Simulation summary

Calculations on CaCN₂ (011̄2) [R3̄m] grown on RbHoS₂ (0001) [R3̄m] with r²SCAN+rVV10 with HSE06 band edges (remark: 4f levels left out) yield a valence band offset of the film with respect to the substrate of -3.02 eV and a conduction band offset of the film with respect to the substrate of -1.32 eV.
Calculations on BiInO₃ (110) [Pna2₁] grown on Mg₂NF (001) [I4₁/amd] with r²SCAN+rVV10 with HSE06 band edges yield a valence band offset of the film with respect to the substrate of -1.27 eV.
Calculations on ZnSiO₃ (100) [C2/c] grown on NbBO₄ (110) [I4₁/amd], coincidence cell 2 with r²SCAN+rVV10 with HSE06 band edges yield a valence band offset of the film with respect to the substrate of 2.86 eV and a conduction band offset of the film with respect to the substrate of 4.11 eV.
With r²SCAN+rVV10 with HSE06 band edges, we obtain for P63cm GdInO3(10-10) on Fddd BaAu2P4(011) (remark: 4f levels left out) a valence band offset of the film with respect to the substrate of -2.73 eV and a conduction band offset of the film with respect to the substrate of 0.04 eV.
Calculations on Ba₂ZnSb₂ (010) [Ibam] grown on Pb₃O₄ (100) [Pbam] with r²SCAN+rVV10 with HSE06 band edges yield a valence band offset of the film with respect to the substrate of 1.40 eV and a conduction band offset of the film with respect to the substrate of 0.272 eV.
With r²SCAN+rVV10 with HSE06 band edges, we obtain for Fm-3m PbS(111) on Fm-3m PbF2(111) a valence band offset of the film with respect to the substrate of 3.57 eV and a conduction band offset of the film with respect to the substrate of -1.41 eV.
With r²SCAN+rVV10 with HSE06 band edges, we obtain for Li₂Se (110) [Fm3̄m] grown on PrOBr (001) [P4/nmm] (remark: 4f levels left out) a valence band offset of the film with respect to the substrate of 2.05 eV and a conduction band offset of the film with respect to the substrate of 0.35 eV.
Calculations on BP (100) [F4̄3m] grown on GaN (100) [F4̄3m], coincidence cell 2 with r²SCAN+rVV10 yield a valence band offset of the film with respect to the substrate of 1.94 eV.
Calculations on PbTiO₃ (100) [P4mm] grown on Sb₂Se₃ (100) [Pnma] with r²SCAN+rVV10 with HSE06 band edges yield a valence band offset of the film with respect to the substrate of -0.42 eV and a conduction band offset of the film with respect to the substrate of 1.09 eV.
Calculations on K₂Te (110) [Fm3̄m] grown on CuGaSe₂ (110) [I4̄2d] with r²SCAN+rVV10 with HSE06 band edges yield a valence band offset of the film with respect to the substrate of -1.09 eV and a conduction band offset of the film with respect to the substrate of 0.331 eV.
With r²SCAN+rVV10 with HSE06 band edges, we obtain for BeTe (110) [F4̄3m] grown on Si (110) [Fd3̄m] a valence band offset of the film with respect to the substrate of -0.33 eV.
With r²SCAN+rVV10 with HSE06 band edges, we obtain for Cs₂TeBr₆ (100) [Fm3̄m] grown on SrO₂ (001) [I4/mmm] a valence band offset of the film with respect to the substrate of 0.434 eV and a conduction band offset of the film with respect to the substrate of -1.83 eV.
With r²SCAN+rVV10 with HSE06 band edges, we obtain for F-43m GaSb(100) on I-4 ZnAl2Te4(100) a valence band offset of the film with respect to the substrate of 0.90 eV and a conduction band offset of the film with respect to the substrate of -0.68 eV.
Calculations on Fm-3m NaBr(100) on Fm-3m LaP(100), fit 2 with r²SCAN+rVV10 with HSE06 band edges yield a valence band offset of the film with respect to the substrate of -3.16 eV and a conduction band offset of the film with respect to the substrate of 2.11 eV.
Calculations on Si (100) [Fd3̄m] grown on FeSi (100) [P2₁3] with r²SCAN+rVV10 with HSE06 band edges yield a valence band offset of the film with respect to the substrate of 0.19 eV and a conduction band offset of the film with respect to the substrate of -0.15 eV. Measurements on FeSi on Si find a Schottky barrier for electrons of 0.62 eV ((100) face, n-type Si, polycrystalline silicide).
With r²SCAN+rVV10 with HSE06 band edges, we obtain for Al₂O₃ (0001) [R3̄c] grown on Ba₃As₂O₈ (0001) [R3̄m] a valence band offset of the film with respect to the substrate of 0.131 eV and a conduction band offset of the film with respect to the substrate of 2.06 eV.
With r²SCAN+rVV10 with HSE06 band edges, we obtain for Pmn21 Cu2HgSiSe4(010) on Fm-3m CeO2(111) a valence band offset of the film with respect to the substrate of 2.01 eV and a conduction band offset of the film with respect to the substrate of -0.42 eV.
Calculations on ZnTiO₃ (101̄4) [R3̄] grown on Cu₂GeS₃ (010) [Cc] with r²SCAN+rVV10 with HSE06 band edges yield a valence band offset of the film with respect to the substrate of -3.26 eV and a conduction band offset of the film with respect to the substrate of 0.27 eV.
Calculations on R-3m Ge4As2Te7(0001) on Ibam Ba2ZnAs2(110) with r²SCAN+rVV10 with HSE06 band edges yield a valence band offset of the film with respect to the substrate of -0.0974 eV.
With r²SCAN+rVV10 with HSE06 band edges, we obtain for LaN (100) [Fm3̄m] grown on Si₃N₄ (101̄0) [P6₃/m] a valence band offset of the film with respect to the substrate of 1.05 eV and a conduction band offset of the film with respect to the substrate of -4.09 eV.
With r²SCAN+rVV10 with HSE06 band edges, we obtain for ZnGeAs₂ (100) [I4̄2d] grown on InGaAs₂ (001) [P4̄m2] [zincblende (100)], coincidence cell 3 (remark: not checked against measurements) a valence band offset of the film with respect to the substrate of 0.06 eV and a conduction band offset of the film with respect to the substrate of 0.53 eV.
Calculations on CeO₂ (111) [Fm3̄m] grown on RbErO₂ (0001) [R3̄m] with r²SCAN+rVV10 with HSE06 band edges (remark: 4f levels left out) yield a valence band offset of the film with respect to the substrate of -2.01 eV and a conduction band offset of the film with respect to the substrate of -3.63 eV.
Calculations on LaCuO₂ (112̄0) [R3̄m] grown on KCuO₂ (010) [Cmcm], coincidence cell 2 with r²SCAN+rVV10 with HSE06 band edges yield a valence band offset of the film with respect to the substrate of 1.54 eV and a conduction band offset of the film with respect to the substrate of 2.41 eV.
With r²SCAN+rVV10 with HSE06 band edges, we obtain for Na₂S (110) [Fm3̄m] grown on GaP (110) [F4̄3m], coincidence cell 2 a valence band offset of the film with respect to the substrate of -1.74 eV and a conduction band offset of the film with respect to the substrate of -0.364 eV.